Crystal & Symmetry & Functional & Result \\
\hline
Li$_{7}$TiSi & P3m1 & DFT (r2SCAN) & unit-cell volume 155.7 Å³; number of formula units Z 1 \\
ZnIn$_{2}$GeN$_{4}$ & I$\bar{4}$2m & DFT (r2SCAN) & unit cell volume (Z = 2) 214.1 Å³ \\
Ti$_{2}$CoAs$_{2}$ & Pn$\bar{3}$m & DFT-PBE & unit cell volume (10 atoms) 166.1 Å³ \\
iron digermanide & P4$_{2}$/mnm & SCAN+rVV10 & unit cell volume (6 atoms) 95.93 Å³; volume per atom 15.99 Å³ \\
In2AsSb & Pmm2 & DFT (r2SCAN) & cell volume 381.2 Å³; number of formula units Z 3 \\
Hf$_{2}$RuZn & P4/mmm & hybrid DFT (HSE06) & unit-cell volume (4 atoms) 69.86 Å³ \\
bismuth selenide & R$\bar{3}$c & PET-OMAD-S (machine-learned potential) & cell volume V (hexagonal axes) 917.7 Å³; number of atoms in the cell 30 \\
Ti2MnB6 & R-3m & DFT-PBE & cell volume (hexagonal axes) 225.2 Å³; number of atoms in the cell 27 \\
cadmium thiogallate (CdGa$_{2}$S$_{4}$) & - & r2SCAN+D4 & cell volume 314.0 Å³; number of formula units Z 2; volume per atom 22.43 Å³ \\
GdY$_{5}$Ag$_{4}$Al$_{2}$ & I4/mmm & DFT (r2SCAN) & conventional cell volume (Z = 2) 572.3 Å³ \\
Cu$_{4}$ScTe$_{4}$ & I$\bar{4}$2m & DFT (r2SCAN) & volume of the unit cell (18 atoms) 439.4 Å³ \\
fcc silver & - & DFT-PBE & cell volume (4 atoms) 71.24 Å³; volume per atom 17.81 Å³ \\
magnesium tantalate & P4$_{2}$/mnm & MACE-MPA-0 (machine-learned potential) & unit-cell volume (Z = 2) 211.9 Å³; volume per atom 11.77 Å³ \\
Sr$_{2}$Pb$_{3}$ & P4/mbm & optB88-vdW & unit cell volume 363.9 Å³; number of formula units Z 2 \\
HfNbCu$_{2}$ & P3m1 & DFT (r2SCAN) & volume of the unit cell 187.7 Å³; number of atoms in the cell 12 \\
Mg$_{3}$ZnO$_{4}$ & P4/mmm & MACE-MPA-0+D3(BJ) (machine-learned potential) & volume of the unit cell 76.06 Å³; number of formula units Z 1 \\
Tl2HgSnTe4 & I-42m & DFT-PBEsol & unit cell volume 499.2 Å³; number of formula units Z 2 \\
NbCoGa$_{2}$ & P4/mmm & DFT-PBEsol & conventional cell volume (Z = 1) 54.77 Å³; volume per atom 13.69 Å³ \\
NaAu$_{3}$MnTe$_{4}$ & P$\bar{4}$3m & SevenNet-0 (machine-learned potential) & volume of the conventional unit cell 287.8 Å³; number of formula units Z 1 \\
SrFeO3 & R3m & DFT (r2SCAN) & unit cell volume (hexagonal axes, 45 atoms) 532.4 Å³ \\
InGa$_{2}$Al$_{3}$Sb$_{6}$ & P3m1 & DFT (LDA) & volume of the unit cell (Z = 1) 348.4 Å³ \\
Hf$_{2}$AlN & R3m & DFT (r2SCAN) & unit-cell volume (hexagonal axes) 186.9 Å³; number of formula units Z 3 \\
Hg$_{4}$ZnS$_{4}$Te & Imm2 & hybrid DFT (HSE06) & unit cell volume (20 atoms) 526.5 Å³; volume per atom 26.32 Å³ \\
Ba$_{2}$OsN$_{2}$ & I4/mmm & TM & cell volume V (10 atoms) 223.5 Å³ \\
K$_{3}$Li$_{2}$AuF$_{9}$ & C2/m & DFT (r2SCAN) & unit cell volume 413.1 Å³; number of formula units Z 2 \\
Ba$_{4}$TeSI$_{2}$ & Cmmm & DFT-PBEsol & cell volume V 610.2 Å³; number of atoms in the cell 16 \\
TiMo5Al2 & P-4m2 & DFT (r2SCAN) & unit-cell volume 121.9 Å³; number of formula units Z 1; volume per atom 15.24 Å³ \\
TaPd2 & Immm & TM & unit cell volume (Z = 2) 92.45 Å³; volume per atom 15.41 Å³ \\
monoclinic tantalum ditelluride & C2/m & PET-OMat-S (machine-learned potential) & volume of the unit cell (Z = 6) 506.6 Å³; volume per atom 28.15 Å³ \\
Na$_{3}$LiSn$_{2}$O$_{6}$ & C2/m & r2SCANh & unit cell volume 272.6 Å³; number of formula units Z 2 \\
norbergite (Mg$_{3}$SiO$_{4}$F$_{2}$) & - & r2SCAN+rVV10 & volume of the unit cell (40 atoms) 416.8 Å³ \\
Cu2ZrGeS4 & Pm & DFT-PBE & unit cell volume 150.7 Å³; number of atoms in the cell 8; volume per atom 18.84 Å³ \\